Computed values

Task: estimate the DFT (r2SCAN) result for a dilute O-for-C substitution in hexagonal Al3 C5 Zr3 in P63/mmc.
Answer: solution enthalpy at the solid solubility limit 1.19 eV and misfit volume ΔV -1.3 Å³ per solute atom

Q: What does DFT (r2SCAN) give for a dilute solid solution of silicon in cubic Ta1 W1 in Fd-3m (remark: it replaces Ta)?
A: The solution enthalpy at the solid solubility limit is 1.87 eV and the misfit volume ΔV is -4.1 Å³ per solute atom.

Task: estimate the DFT (r2SCAN) result for a dilute solid solution of tantalum in CsCl-type RuAl (remark: it replaces Al).
Answer: solution enthalpy at the solid solubility limit 0.02 eV and misfit volume ΔV 5.3 Å³ per solute atom

Q: What does DFT (r2SCAN) give for a dilute solid solution of lanthanum in Ti6Ni16Si7 G-phase (remark: it replaces Ti)?
A: The solution enthalpy at the solid solubility limit is 1.69 eV and the misfit volume ΔV is 13.9 Å³ per solute atom.

Task: estimate the DFT (r2SCAN) result for a dilute solid solution of aluminum in cubic Laves phase LaNi2 (remark: it replaces Ni).
Answer: solution enthalpy at the solid solubility limit 0.64 eV, misfit volume ΔV 8.2 Å³ per solute atom and E_bind of the solute with its most strongly bound neighboring vacancy 0.29 eV

Task: estimate the DFT (r2SCAN) result for a dilute solid solution of tantalum in eta2-CuAl (remark: it replaces Al).
Answer: solution enthalpy at the solid solubility limit 2.25 eV and misfit volume ΔV 3.8 Å³ per solute atom

Task: estimate the DFT (r2SCAN) result for a dilute solid solution of titanium in L10 MnIr in P4/mmm (remark: it replaces Mn).
Answer: solution enthalpy at the solid solubility limit 0.22 eV, misfit volume ΔV 3.7 Å³ per solute atom and magnetic moment of the solute atom 0.1 Bohr magnetons

Q: What does DFT (r2SCAN) give for a dilute Nb solute in Cu3Al in Pmmn (remark: it replaces Al)?
A: The solution enthalpy at the solid solubility limit is 1.26 eV and the misfit volume ΔV is 5.1 Å³ per solute atom.